[DFT-PBE] ordered Sc₅Ge₁.₅Si₁.₅ (P6̄2m): unit cell volume (16 atoms) = 319.0 Å³
[DFT-PBEsol] scheelite-type lead(II) tungstate (I4₁/a): volume of the unit cell (24 atoms) = 355.6 Å³
[PET-MAD-S 1.6 (machine-learned potential)] Cd₃F₂Br₂Cl₂ (Fmmm): unit cell volume = 1026 Å³, number of atoms in the cell = 36
[SevenNet-0 (machine-learned potential)] LaYO3 (P6/mmm): conventional cell volume (Z = 2) = 206.6 Å³
[DFT-r2SCAN] U₃O₆F (P1̄): cell volume = 248.2 Å³, number of formula units Z = 2
[DFT-PBEsol] HfZrN₂ (P4/mmm): volume of the unit cell = 46.38 Å³, number of formula units Z = 1
[DFT-PBEsol] Bi₃SbIn₄O₁₂ (Pm): cell volume V = 271.3 Å³, number of atoms in the cell = 20, volume per atom = 13.57 Å³
[DFT-r2SCAN] Ba₈RhPdPt₂ (Cmmm): volume of the unit cell = 1037 Å³, number of formula units Z = 2, volume per atom = 43.19 Å³
[rVV10+U] BaSrZrHfO6 (Pmmm): conventional cell volume = 148.0 Å³, number of atoms in the cell = 10
[DFT-r2SCAN] VTa₃Si₄ (Pmmm): volume of the unit cell = 120.0 Å³, number of formula units Z = 1, volume per atom = 15.00 Å³
[DFT-r2SCAN] Na2MgHgSb2 (P-4m2): volume of the conventional unit cell = 166.7 Å³, number of formula units Z = 1
[rev-vdW-DF2] Sn2TiSe6 (P-31m): cell volume = 224.7 Å³, number of formula units Z = 1
[DFT-r2SCAN] GaB₄N₃P₂ (Cm): unit cell volume (20 atoms) = 187.4 Å³, volume per atom = 9.372 Å³
[DFT (LDA)] Cu₂InSb (Pmma): volume of the conventional unit cell = 144.2 Å³, number of atoms in the cell = 8
[PET-OMat-S (machine-learned potential)] Hf₅CoZn₄ (P4/mmm): unit-cell volume = 175.1 Å³, number of formula units Z = 1
[rVV10] Mo₂CrS₂Se₄ (P3m1) (remark: not the ground state; doubtful): unit cell volume (Z = 1) = 182.3 Å³
[vdW-DF-cx] Rb₄HgP₂ (R3̄m): volume of the unit cell (hexagonal axes, 21 atoms) = 788.8 Å³
[DFT-r2SCAN] Ca₆Al₂O (C2/m): unit-cell volume = 480.8 Å³, number of atoms in the cell = 18
[DFT-r2SCAN] Tl₂SrS₂ (R3̄m): unit cell volume (hexagonal axes) = 452.7 Å³, number of atoms in the cell = 15, volume per atom = 30.18 Å³
[DFT-r2SCAN] Tc₃CN (P6₃mc): cell volume = 106.3 Å³, number of atoms in the cell = 10, volume per atom = 10.63 Å³
[DFT-PBE] AgNO3 (R-3c): volume of the conventional unit cell (hexagonal axes) = 420.2 Å³, number of formula units Z = 6
[DFT-r2SCAN] cesium dicyanamide (Pbcm): cell volume = 499.2 Å³, number of formula units Z = 4
[HISS] B11 TiCu: conventional cell volume = 56.50 Å³, number of formula units Z = 2, volume per atom = 14.12 Å³
[DFT-PBE] CuAl₃ (Pm3̄m): cell volume = 60.74 Å³, number of atoms in the cell = 4
[DFT-r2SCAN] Fe5Ir4 (I4/mmm): unit cell volume (18 atoms) = 237.6 Å³
[DFT-HSE06] InGa₂Al₂P₅ (Imm2): volume of the unit cell = 430.0 Å³, number of formula units Z = 2
[vdW-DF-C09] NiP2SnSe6 (C2): conventional cell volume = 476.8 Å³, number of formula units Z = 2
[r2SCAN0] Al₄SnAs₂Se (I4̄2m): conventional cell volume (Z = 2) = 390.2 Å³
[SevenNet-0 (machine-learned potential)] NaLiSO (P3m1): unit cell volume = 131.6 Å³, number of atoms in the cell = 8
[DFT-HSE06] Ca₂HfZrSb₃P (Pm): unit-cell volume = 209.5 Å³, number of formula units Z = 1
[DFT-r2SCAN] NaBiS2 (C2/c): unit cell volume (16 atoms) = 386.4 Å³
[MN15] Pb₃SnS₄ (Pm3̄m): volume of the conventional unit cell = 208.9 Å³, number of formula units Z = 1